1. AlGa2Ir3Rh3Sc3 (Imm2, No. 44): BEEF-vdW cell volume V 368.3 Å³, number of formula units Z 2, volume per atom 15.34 Å³
2. AlCuZr (Imma, No. 74): r2SCAN cell volume V (12 atoms) 194.9 Å³, volume per atom 16.24 Å³
3. tetragonal BiOCl (P4/nmm): r2SCAN+rVV10 cell volume V (6 atoms) 111.4 Å³, volume per atom 18.57 Å³
4. Hf2Pd5Rh (Pbam, No. 55): r2SCAN cell volume V (16 atoms) 250.2 Å³
5. ReSTe (F-43m, No. 216): SevenNet-0 (machine-learned potential) cell volume V (Z = 16) 1095 Å³
6. CaAlCl6 (Fm-3m): PBEsol cell volume V 988.2 Å³, number of formula units Z 4
7. CsLaMo2O8 (P-3m1, No. 164): BEEF-vdW cell volume V 290.1 Å³, number of atoms in the cell 12
8. Hf2IrCu (Fm-3m): PBEsol cell volume V (16 atoms) 268.9 Å³, volume per atom 16.81 Å³
9. ScZn2 (P63/mmc, No. 194): r2SCAN cell volume V (Z = 4) 198.3 Å³
10. CCd8Co4 (Fd-3m, No. 227): PBE cell volume V 1759 Å³, number of formula units Z 8, volume per atom 16.91 Å³
11. barium metaniobate (C2/m, No. 12): MACE-MPA-0+D3(BJ) (machine-learned potential) cell volume V (18 atoms) 287.3 Å³
12. Ge2La2Sn (P4/mbm, No. 127): PBEsol cell volume V (Z = 2) 255.2 Å³, volume per atom 25.52 Å³